DFT results

MoGe2C3 in P3m1, no. 156 by PBEsol+DMFT => Sommerfeld parameter γ 3.174 mJ/(mol K²)
Ni2CoCuIn2 in P3m1, no. 156 by PBEsol+DMFT => Sommerfeld parameter γ 18.678 mJ/(mol K²)
Pd3In in Pm-3m, no. 221, uniaxial [001] strain of -1% by PBEsol+DMFT => Sommerfeld parameter γ 4.900 mJ/(mol K²)
CoNiGe in P-62m, no. 189 by PBEsol+DMFT => Sommerfeld parameter γ 9.750 mJ/(mol K²)
NbNiAs in Pnma, no. 62, (100) surface plane, 9.4 Å thick film by PBEsol+DMFT => Sommerfeld parameter γ 5.988 mJ/(mol K²)
La2ZrTiSi2 in P-4m2, no. 115 by PBEsol+DMFT => Sommerfeld parameter γ 23.304 mJ/(mol K²)
Sc2RuRhCo4C2 in I4/mmm by PBEsol+DMFT => Sommerfeld parameter γ 31.10 mJ/(mol K²)
PbTiH4 in R-3m, no. 166 by PBEsol+DMFT => Sommerfeld parameter γ 4.536 mJ/(mol K²)
Ta3NbFe4Co4Ga4 in P-43m by PBEsol+DMFT => Sommerfeld parameter γ 94.38 mJ/(mol K²)
WCr3Al2C2 in P3m1 by PBEsol+DMFT => Sommerfeld parameter γ 17.672 mJ/(mol K²)
Ta2VCo3 in R-3m, no. 166 by PBEsol+DMFT => Sommerfeld parameter γ 17.436 mJ/(mol K²)
Hf2TiN3 in P21/m, no. 11 by PBEsol+DMFT => Sommerfeld parameter γ 5.406 mJ/(mol K²)
Ir12Co2Ni in I4/m, no. 87 by PBEsol+DMFT => Sommerfeld parameter γ 61.85 mJ/(mol K²)
Rh7Ga in Fm-3m, no. 225 by PBEsol+DMFT => Sommerfeld parameter γ 24.224 mJ/(mol K²)
SrPtNi in Imma, no. 74 by PBEsol+DMFT => Sommerfeld parameter γ 10.113 mJ/(mol K²)
Fe2Se3 (iron(III) selenide) in R-3c, no. 167 by PBEsol+DMFT => Sommerfeld parameter γ 7.060 mJ/(mol K²)
Ti2ZnAl3 in P2/m, no. 10 by PBEsol+DMFT => Sommerfeld parameter γ 8.676 mJ/(mol K²)
CV2 in P-3m1, no. 164, uniaxial [11-20] strain of -2.4% by PBEsol+DMFT => Sommerfeld parameter γ 3.528 mJ/(mol K²); vs experiment: unstrained VC0.5 (alloy, orthorhombic, Pbcn): Sommerfeld coefficient = 2.27 mJ/(mol K²)
HfMoNb in P4/nmm, no. 129 by PBEsol+DMFT => Sommerfeld parameter γ 8.961 mJ/(mol K²)
Co3Al2 in R-3m by PBEsol+DMFT => Sommerfeld parameter γ 47.050 mJ/(mol K²)
Ti3TaCo4 in P4/mmm, no. 123 by PBEsol+DMFT => Sommerfeld parameter γ 27.872 mJ/(mol K²)
NbZn in P21/m by PBEsol+DMFT => Sommerfeld parameter γ 3.120 mJ/(mol K²)
Hf3Zr2VN6 in P3m1, -1% biaxial strain in the (0001) plane by PBEsol+DMFT => Sommerfeld parameter γ 17.59 mJ/(mol K²)
Ta2ZrTiN4 in Cmmm by PBEsol+DMFT => Sommerfeld parameter γ 7.624 mJ/(mol K²)